Calculated properties

r²SCAN+rVV10 run on Tl2BiInS4 (space group C2/c) finished: magnetic moment = 0.00 μB per formula unit
r²SCAN+rVV10 run on CePO (space group Cmce) finished: magnetic moment = 0.00 μB per formula unit
PBEsol+SOC run on C15 TaCo2 finished: magnetic moment = 0.68 μB per formula unit
DFT-PBEsol run on TiCrCN (space group P4/mmm) (remark: not the ground state) finished: magnetic moment = 2.12 μB per formula unit
DFT (r2SCAN) run on Li5SeS2 (space group C2/m) finished: magnetic moment = 0.00 μB per formula unit
DFT (r2SCAN) run on Li4Sr (space group I4/mmm) finished: magnetic moment = 0.00 μB per formula unit
DFT (r2SCAN) run on MoOsB4 (space group Pmma) finished: magnetic moment = 0.00 μB per formula unit
r²SCAN+rVV10 run on TbOs4B4 (space group P4_2/n) (remark: 4f moments left out) finished: magnetic moment = 0.00 μB per formula unit
DFT-PBE run on MnRu11C4 (space group Amm2) (remark: another spin order may be lower) finished: magnetic moment = 2.37 μB per formula unit
DFT (r2SCAN) run on BaMgO2 (space group Pnma) finished: magnetic moment = 0.00 μB per formula unit
DFT (r2SCAN) run on Sc3NiAl5 (space group Imma) finished: magnetic moment = 0.00 μB per formula unit
DFT (r2SCAN) run on Bi4WSi5O18 (space group Pm) finished: magnetic moment = 0.00 μB per formula unit
DFT (r2SCAN) run on Ir2SiS3 (space group P2_1) finished: magnetic moment = 0.00 μB per formula unit
DFT (r2SCAN) run on TbRu2GeC (space group Cmcm) (remark: another spin order may be lower) finished: magnetic moment = 6.08 μB per formula unit
DFT (r2SCAN) run on PaMnSi (space group Pnma) finished: magnetic moment = 0.00 μB per formula unit
DFT (r2SCAN) run on Gd5Ru2P5 (space group I4/mmm) (remark: the magnetic order is undecided) finished: magnetic moment = 36.0 μB per formula unit